{"compound": "zinc blende GaN", "system": "vanadium substitutional on Ga, 1/16 substitution", "method": "PBEsol", "net spin moment of the cell [μB]": 1.926, "largest spin moment on one atom [μB]": 1.434}
{"compound": "Pu2O3", "space_group": "P-3m1", "system": "neutral H interstitial, 30-atom cell", "method": "HSE06", "net spin moment of the cell [μB]": 59, "largest spin moment on one atom [μB]": 4.223}
{"compound": "SrB₂PtO₆", "space_group": "R3̄", "system": "Ge_B, 1/8 substitution", "method": "AM05+U", "net spin moment of the cell [μB]": 1, "largest spin moment on one atom [μB]": 0.563}
{"compound": "GaIn₃P₄", "space_group": "I2₁2₁2₁", "system": "neutral V_In (site 2 of 3), supercell size: 32 atoms", "method": "PBEsol+D3(BJ)", "remark": "doubtful", "net spin moment of the cell [μB]": 0.451, "largest spin moment on one atom [μB]": 0.090}
{"compound": "MgZnHfO4", "space_group": "Imma", "system": "neutral Mg-on-Hf antisite, 28-atom cell", "method": "r2SCAN", "net spin moment of the cell [μB]": 1.999, "largest spin moment on one atom [μB]": 0.290}
{"compound": "chalcopyrite AlCuSe₂", "system": "Pt_Cu, 1/8 substitution", "method": "mBJ", "net spin moment of the cell [μB]": 1, "largest spin moment on one atom [μB]": 0.479}
{"compound": "Cs2NaCoF6", "space_group": "R-3m", "system": "Ca substituting for Na, 1 in 4", "method": "PBEsol", "remark": "doubtful: the cell isn't fully relaxed", "net spin moment of the cell [μB]": 15, "largest spin moment on one atom [μB]": 3.048}
{"compound": "Rh2O3(II)-type Al₂O₃", "system": "vanadium substitutional on Al, 6.25% V substitution", "method": "r2SCAN", "net spin moment of the cell [μB]": 2, "largest spin moment on one atom [μB]": 1.600}
{"compound": "IrLi₃O₄", "space_group": "P1̄", "system": "neutral V_O (next to 1 Ir and 5 Li), supercell size: 32 atoms", "method": "r2SCAN", "remark": "doubtful", "net spin moment of the cell [μB]": 0.334, "largest spin moment on one atom [μB]": 0.863}
{"compound": "VTlAgF₆", "space_group": "F4̄3m", "system": "neutral Vac_V, supercell size: 36 atoms", "method": "HSEsol", "net spin moment of the cell [μB]": 1.003, "largest spin moment on one atom [μB]": 0.232}
{"compound": "Mg2SiO4", "space_group": "P-3m1", "system": "Fe substituting for Si, 1 in 6", "method": "r2SCAN", "net spin moment of the cell [μB]": 4, "largest spin moment on one atom [μB]": 3.105}
{"compound": "NbBiBa₂O₆", "space_group": "C2/c", "system": "Ge_Bi, 1/4 substitution", "method": "r2SCAN", "net spin moment of the cell [μB]": 1, "largest spin moment on one atom [μB]": 0.150}
{"compound": "Na4CdAs2", "space_group": "R-3m", "system": "neutral Na vacancy (9-fold site), 28-atom cell", "method": "r²SCAN+rVV10", "remark": "doubtful", "net spin moment of the cell [μB]": 0.331, "largest spin moment on one atom [μB]": 0.040}
{"compound": "V₂CaO₅", "space_group": "P2₁/m", "system": "Hf_Ca, 1/4 substitution", "method": "rMS-RPBEl", "net spin moment of the cell [μB]": 0.004, "largest spin moment on one atom [μB]": 1.437}
{"compound": "Cu2ZnGeTe4", "space_group": "I-4", "system": "Nb substituting for Ge, 1 in 4", "method": "r2SCAN", "net spin moment of the cell [μB]": 1, "largest spin moment on one atom [μB]": 0.950}
{"compound": "alpha-AlAgO₂", "system": "vanadium substitutional on Ag, 1/7 substitution", "method": "vdW-DF-cx", "remark": "doubtful: the moment doesn't fit the electron count, so bands are partly filled on this k-mesh", "net spin moment of the cell [μB]": 3.855, "largest spin moment on one atom [μB]": 2.806}